Calculated properties

[r²SCAN] orthorhombic CaYAg4 (Cmmm, #65): ρλ product along the least favorable axis = 15.4 ×10⁻¹⁶ Ω m²
[r²SCAN] tetragonal Ca4Pd2N (I4/mmm, #139): ρλ product along the least favorable axis = 42.4 ×10⁻¹⁶ Ω m²
[r²SCAN] Ca2TiPt3Ge4 (P-4m2): ρλ product along the least favorable axis = 60.8 ×10⁻¹⁶ Ω m²
[r²SCAN] orthorhombic Mg5Au (Cmcm, #63): ρλ product along the least favorable axis = 16.5 ×10⁻¹⁶ Ω m²
[r²SCAN] orthorhombic Y3Al4 (Cmcm, #63): ρλ product along the least favorable axis = 34.7 ×10⁻¹⁶ Ω m²
[r²SCAN] orthorhombic HfRu6Al5 (Immm, #71): ρλ product along the least favorable axis = 12.4 ×10⁻¹⁶ Ω m²
[r²SCAN] CrNi2Rh3 (Cmmm): ρλ product along the least favorable axis = 9.28 ×10⁻¹⁶ Ω m², degree of spin polarization of the current = -6 %
[r²SCAN] CaPt8P2 (C2/m): ρλ product along the least favorable axis = 24.5 ×10⁻¹⁶ Ω m²
[r²SCAN] monoclinic Ba3Au4Zn7 (C2/m, #12): ρλ product along the least favorable axis = 38.4 ×10⁻¹⁶ Ω m²
[r²SCAN] tetragonal ScZrCo2 (P4/mmm, #123): ρλ product along the least favorable axis = 14.3 ×10⁻¹⁶ Ω m², degree of spin polarization of the current = 56 %
[r²SCAN] tetragonal Cu3Ga (I4/mmm, #139): ρλ product along the least favorable axis = 6.98 ×10⁻¹⁶ Ω m²
[r²SCAN] tetragonal TaNbFe (I4mm, #107): ρλ product along the least favorable axis = 18.9 ×10⁻¹⁶ Ω m², degree of spin polarization of the current = -15 %
[r²SCAN] YVSb3 (Pbcm): ρλ product along the least favorable axis = 153 ×10⁻¹⁶ Ω m²
[r²SCAN] SrPdGa2 (R-3m): ρλ product along the least favorable axis = 35.0 ×10⁻¹⁶ Ω m², degree of spin polarization of the current = -2 %
[r²SCAN] tetragonal SrTiIr (P4/nmm, #129): ρλ product along the least favorable axis = 56.2 ×10⁻¹⁶ Ω m²
[r²SCAN] RhCu3 (C2/m): ρλ product along the least favorable axis = 16.0 ×10⁻¹⁶ Ω m²
[r²SCAN] orthorhombic CaPd2Ga5 (Immm, #71): ρλ product along the least favorable axis = 19.8 ×10⁻¹⁶ Ω m²
[r²SCAN] monoclinic Y4SiAs2S (P2/m, #10): ρλ product along the least favorable axis = 87.2 ×10⁻¹⁶ Ω m²
[r²SCAN] orthorhombic Y2AlSi2 (Immm, #71): ρλ product along the least favorable axis = 26.1 ×10⁻¹⁶ Ω m²
[r²SCAN] tetragonal Hf4NbC5 (I4/m, #87): ρλ product along the least favorable axis = 17.2 ×10⁻¹⁶ Ω m²
[r²SCAN] shandite Co3Sn2S2: ρλ product along the least favorable axis = 67.9 ×10⁻¹⁶ Ω m², degree of spin polarization of the current = 100 %
[r²SCAN] Nb2RhAu (P4/mmm): ρλ product along the least favorable axis = 11.4 ×10⁻¹⁶ Ω m²
[r²SCAN] V2RuRh9 (P4/mmm): ρλ product along the least favorable axis = 16.0 ×10⁻¹⁶ Ω m²
[r²SCAN] TiVGe (I4/mmm): ρλ product along the least favorable axis = 27.3 ×10⁻¹⁶ Ω m²
[r²SCAN] monoclinic Sc2Cr4Zn3C3 (C2/c, #15): ρλ product along the least favorable axis = 101 ×10⁻¹⁶ Ω m²
[r²SCAN] YCoBN (P4/nmm): ρλ product along the least favorable axis = 39.7 ×10⁻¹⁶ Ω m²
[r²SCAN] hexagonal LaNi4Zn (P-6m2, #187): ρλ product along the least favorable axis = 18.2 ×10⁻¹⁶ Ω m²
[r²SCAN] TiOsP (P-62m): ρλ product along the least favorable axis = 29.6 ×10⁻¹⁶ Ω m²
[r²SCAN] trigonal La2Au4GeBi (P-3m1, #164): ρλ product along the least favorable axis = 36.9 ×10⁻¹⁶ Ω m²
[r²SCAN] hexagonal Ti2MnFe3 (P6_3/mmc, #194): ρλ product along the least favorable axis = 24.5 ×10⁻¹⁶ Ω m², degree of spin polarization of the current = -9 %
[r2SCAN+rVV10] monoclinic Tl3YSn2Se6 (C2/m, #12): ρλ product along the least favorable axis = 50.9 ×10⁻¹⁶ Ω m²
[r²SCAN] orthorhombic Dy3Pd2Ga9 (Immm, #71): ρλ product along the least favorable axis = 45.6 ×10⁻¹⁶ Ω m²